platinum gallium silicide Pt3Ga2Si4 (I4/mmm, tetragonal) / r²SCAN / cell volume (18 atoms): 294.5 Å³
Cl5 O6 Si2 Tb3 (C2/m, monoclinic) / r²SCAN / cell volume (Z = 4): 1252 Å³ / volume per atom: 19.57 Å³
intermetallic Pd3Al (R-3m, rhombohedral) / GGA-PBEsol / cell volume (hexagonal axes, 12 atoms): 171.1 Å³
bismuth indium oxide BiInO3 (R3c, rhombohedral) / PET-MAD-S 1.6 (machine-learned potential) / cell volume (hexagonal axes): 432.4 Å³ / number of atoms in the cell: 30
HfCrIr2 (P2/m) / GGA-PBEsol / cell volume (Z = 2): 118.7 Å³
Hg2 Pb1 Se1 Te2 (Cm, monoclinic) / PET-OMAD-S (machine-learned potential) / cell volume: 421.6 Å³ / number of formula units Z: 2
tin lead oxide SnPb2O4 (P1, triclinic) / LDA / cell volume: 234.9 Å³ / number of atoms in the cell: 14
As3 In5 P2 (Cm, monoclinic) / GFN1-xTB (tight binding) / cell volume: 548.1 Å³ / number of formula units Z: 2
rubidium lutetium sulfide RbLuS2 (R-3m, rhombohedral) / optB88-vdW / cell volume (hexagonal axes, 12 atoms): 314.6 Å³ / volume per atom: 26.22 Å³
Cu3Ga3SiSe8 (P-4) / r²SCAN / cell volume (Z = 1): 336.4 Å³
hafnium aluminum silicide Hf2AlSi (Amm2, orthorhombic) / r²SCAN / cell volume: 143.8 Å³ / number of formula units Z: 2
hafnium gallium nitride Hf2GaN (P63/mmc, hexagonal) / r²SCAN / cell volume: 123.0 Å³ / number of formula units Z: 2
A-type La2O3 / r²SCAN / cell volume (5 atoms): 81.90 Å³ / volume per atom: 16.38 Å³
intermetallic Li2Zn3Al (R-3m, rhombohedral) / vdW-DF-cx / cell volume (hexagonal axes): 286.5 Å³ / number of formula units Z: 3
Sc2YAlO6 (P-6m2) / r²SCAN / cell volume (Z = 1): 122.8 Å³
barium magnesium oxide Ba2Mg3O5 (Immm, orthorhombic) / GGA-PBEsol / cell volume: 281.7 Å³ / number of formula units Z: 2
intermetallic TmV2Sn2 (Pbcm, orthorhombic) / GGA-PBE / cell volume (Z = 4): 416.6 Å³
intermetallic Mn2RhGa (P4/mmm, tetragonal) / GGA-PBEsol / cell volume: 53.94 Å³ / number of formula units Z: 1
O6 Si2 Sn1 (C2, monoclinic) / GGA-PBE / cell volume: 267.5 Å³ / number of atoms in the cell: 18
N4 Si1 Zr2 (Fd-3m, cubic) / r²SCAN / cell volume: 661.4 Å³ / number of formula units Z: 8
YZr4N4 (I4/m) / r2SCAN+D3(BJ)-ATM / cell volume (Z = 2): 250.3 Å³
O4 Si1 Zr1 (P321, trigonal) / PET-MAD-S 1.6+D3(BJ) (machine-learned potential) / cell volume: 240.2 Å³ / number of formula units Z: 2
intermetallic Fe2Pt3Ni (C2/m, monoclinic) / r2SCAN+rVV10 / cell volume: 162.6 Å³ / number of atoms in the cell: 12
intermetallic TaAl2 (Fm-3m, cubic) / GGA-PBE / cell volume (12 atoms): 245.5 Å³